## orthorhombic scandium bismuth sulfide Sc4Bi3S [No. 65]
DFT-r2SCAN results
unit cell volume (Z = 2): 396.0 Å³

## TaW2 [Fmmm]
PET-OMAD-S (machine-learned potential) results
unit cell volume (Z = 4): 195.2 Å³